Calculations on Cl on O's site next to La on Zr's site in monoclinic ZrO2 [P21/c] with HSE06 hybrid DFT yield a net spin moment at charge +4 of 0 μ_B, a net spin moment at charge +2 of 0 μ_B, a net spin moment at charge 0 of 0 μ_B and a net spin moment at charge -1 of 1 μ_B.
Calculations on a Sn-on-In substitution next to a Hf-on-In substitution (SnIn–HfIn) in bixbyite In₂O₃ with HSE06 hybrid DFT yield a net spin moment at charge +2 of 0 μ_B.